Simulation summary

Crystal; Space group; Case; Method; Remark; Result
tetragonal germania; -; V_O–V_O pair; HSE06; -; "net spin moment at charge +2 0 μ_B; net spin moment at charge +1 1 μ_B; net spin moment at charge 0 0 μ_B"
CuHf4Zr; P4/mmm; -; r2SCAN; -; volume 20.6 Å^3/atom
B4BiMn3O12; C2; T = 600 K; r2SCAN+U; -; "median mean free path (MFP) of heat-conducting phonons 4.7 nm; median speed of heat-carrying phonons 2.6 km/s; τ_median of heat-conducting phonons 2.5 ps"
Tl9GdSe6; I4/m; -; r2SCAN+rVV10; -; "mean Bader basin volume V_Bader of Tl 28.1 Å^3; mean Bader basin volume V_Bader of Gd 17.3 Å^3; mean Bader basin volume V_Bader of Se 31.4 Å^3"
Na5Mn2GaF12; P-1; -; r2SCAN+U; -; E_form -2.97 eV/atom
Fe8MnNiPt2; Pmm2; -; HSE06; doubtful; E_form -0.21 eV/atom
Ga3La6Ru; P21/c; -; r2SCAN; -; "average La Bader charge 1.06 e; average Ru Bader charge -1.81 e; average Ga Bader charge -1.52 e"
ZnTa2O6 (zinc tantalate); C2/m; -; r2SCAN+D3(BJ); -; E_form -2.72 eV/atom
Ca12Bi4PN3; Im-3m; -; HSE06; -; calculated band gap with SOC 0.52 eV
C7Y4; P21/c; V_C center, Wyckoff position 4e (0.21, 0.12, 0.95), at the chemical potential limit most favorable to the defect; r2SCAN with HSE06 band edges; further charges may be stable; "E_f(q = +3, E_F = E_VBM) -1.47 eV; E_f(q = +2, E_F = E_VBM) -1.16 eV"
Mg2HfO4; Fd-3m; holes; HSE06+SOC; -; "S at carrier concentration 1e+18 cm⁻³ and T = 300 K 760 μV/K; S at carrier concentration 1e+19 cm⁻³ and T = 300 K 562 μV/K; S at carrier concentration 1e+20 cm⁻³ and T = 300 K 364 μV/K; S at carrier concentration 1e+21 cm⁻³ and T = 300 K 176 μV/K"
Cd2O3Sr; Immm; -; r2SCAN; -; "distance to the convex hull 12 meV/atom; atomization energy per atom 3.90 eV/atom; ρ 6.99 g/cm^3"